CrSn2V3(PO4)6 [P1, No. 1] by r2SCAN+U -> E_above_hull 54 meV per atom, D_calc 3.68 g/cm³, formation energy with SOC -2.386 eV/atom
KTlUO4 [I4mm, No. 107] by DFT (r2SCAN) -> E_above_hull 16 meV per atom, cohesive energy per atom 5.38 eV/atom, D_calc 7.08 g/cm³, formation energy with SOC -2.560 eV/atom
LuO(OH) [P21/m] by DFT (r2SCAN) -> E_above_hull 0.0 meV per atom, cohesive energy per atom 5.93 eV/atom, D_calc 8.36 g/cm³
Zr6CI14 [Cmce, No. 64] by r2SCAN+rVV10 -> E_above_hull 0.0 meV per atom, cohesive energy per atom 4.19 eV/atom, D_calc 5.33 g/cm³, formation energy with SOC -1.131 eV/atom
Li2CuSiS4 [Pmn21, No. 31] by DFT (r2SCAN) -> E_above_hull 69 meV per atom, cohesive energy per atom 3.86 eV/atom, D_calc 2.55 g/cm³
K5LiBi2 [P63/mmc, No. 194] by r2SCAN+rVV10 -> E_above_hull 23 meV per atom, cohesive energy per atom 1.92 eV/atom, D_calc 3.07 g/cm³, formation energy with SOC -0.500 eV/atom
AuPClF3 [Pnma, No. 62] by r2SCAN+rVV10 -> E_above_hull 0.0 meV per atom, cohesive energy per atom 3.79 eV/atom, D_calc 4.95 g/cm³, formation energy with SOC -1.896 eV/atom
Ac2MgCrO6 [P21/c] by r2SCAN+U -> E_above_hull 0.0 meV per atom, D_calc 8.46 g/cm³, formation energy with SOC -3.221 eV/atom
C14H19CrNO2S2 [P-1] by r2SCAN+rVV10 -> E_above_hull 192 meV per atom, cohesive energy per atom 4.61 eV/atom, D_calc 1.59 g/cm³
Li4CrW2SbO12 [P1, No. 1] by r2SCAN+U -> E_above_hull 44 meV per atom, D_calc 6.33 g/cm³
Tl3(SO4)F [P-43m] by DFT (r2SCAN) -> E_above_hull 34 meV per atom, cohesive energy per atom 3.84 eV/atom, D_calc 6.95 g/cm³, formation energy with SOC -1.393 eV/atom
Y2OCl3 [C2/m] by r2SCAN+rVV10 -> E_above_hull 0.0 meV per atom, cohesive energy per atom 5.56 eV/atom, D_calc 3.83 g/cm³